{"formula": "c-In₂O₃", "case": "silicon replacing indium (SiIn)", "xc": "HSE06", "remark": "shallow levels aren't counted", "lowest-energy charge state throughout the bandgap [e]": 1}
{"formula": "zinc-blende Si₀.₅Ge₀.₅", "case": "boron–tin defect pair (BGe–SnGe), an ordered alloy", "xc": "HSE06", "remark": "B_Ge–Sn_Ge(-1) can rearrange into a lower defect; shallow levels aren't counted", "lowest-energy charge state throughout the bandgap [e]": -1}